[DFT-PBEsol] rhombohedral C2 Ge1 Zr1 in R3m: lowest optical phonon at the zone centre (negative if imaginary) = 96.86 cm⁻¹, mean lattice thermal conductivity at 300 K = 65.75 W/(m K), lattice thermal conductivity across the c axis at 300 K = 79.18 W/(m K), lattice thermal conductivity along the c axis at 300 K = 38.89 W/(m K), mean lattice thermal conductivity at 300 K with a single isotope of each element = 90.23 W/(m K)
[SevenNet-0 (machine-learned potential)] half-Heusler lanthanum platinum bismuthide in F-43m: lowest optical phonon at the zone centre (negative if imaginary) = 74.04 cm⁻¹